SrCu$_2$O$_3$ (space group Cmmm), absolute temperature 300 K; DFT (r2SCAN); 3rd-order/2nd-order force ratio in percent for thermal displacements with classical statistics: 20; four-phonon scattering as a percentage of all scattering of heat-carrying phonons: 6; percentage of lattice thermal conductivity from wave-like tunnelling: 3
AgIn$_3$As$_2$S$_2$ (space group P-4m2), absolute temperature 600 K; r2SCAN+rVV10; 3rd-order/2nd-order force ratio in percent for thermal displacements with classical statistics: 29; four-phonon scattering as a percentage of all scattering of heat-carrying phonons: 47; percentage of lattice thermal conductivity from wave-like tunnelling: 19
orthorhombic WNbSr2N5 (space group Cmc2_1), at 300 K; DFT (r2SCAN); 3rd-order/2nd-order force ratio in percent for thermal displacements with classical statistics: 15; four-phonon scattering as a percentage of all scattering of heat-carrying phonons: 5; percentage of lattice thermal conductivity from wave-like tunnelling: 6
ThHTeI (space group R3m), absolute temperature 600 K; r2SCAN+rVV10; 3rd-order/2nd-order force ratio in percent for thermal displacements with classical statistics: 25; four-phonon scattering as a percentage of all scattering of heat-carrying phonons: 10; percentage of lattice thermal conductivity from wave-like tunnelling: 1
KCr$_3$S$_5$ (space group C2/m), absolute temperature 300 K; DFT (r2SCAN); 3rd-order/2nd-order force ratio in percent for thermal displacements with classical statistics: 16; four-phonon scattering as a percentage of all scattering of heat-carrying phonons: 13; percentage of lattice thermal conductivity from wave-like tunnelling: 4
Sr$_3$CoRhO$_6$ (space group C2/c), absolute temperature 300 K; r2SCAN+U; 3rd-order/2nd-order force ratio in percent for thermal displacements with classical statistics: 15; four-phonon scattering as a percentage of all scattering of heat-carrying phonons: 18; percentage of lattice thermal conductivity from wave-like tunnelling: 25
Mg2NbMoO6 (space group R3), at 600 K; r2SCAN+U; 3rd-order/2nd-order force ratio in percent for thermal displacements with classical statistics: 22; four-phonon scattering as a percentage of all scattering of heat-carrying phonons: 11; percentage of lattice thermal conductivity from wave-like tunnelling: 16
GaP$_3$O$_9$ (space group P2$_1$/c), absolute temperature 600 K; DFT (r2SCAN); 3rd-order/2nd-order force ratio in percent for thermal displacements with classical statistics: 18
Mg2VF6 (space group P42/mnm), at 300 K; r2SCAN+U; 3rd-order/2nd-order force ratio in percent for thermal displacements with classical statistics: 19; four-phonon scattering as a percentage of all scattering of heat-carrying phonons: 8; percentage of lattice thermal conductivity from wave-like tunnelling: 5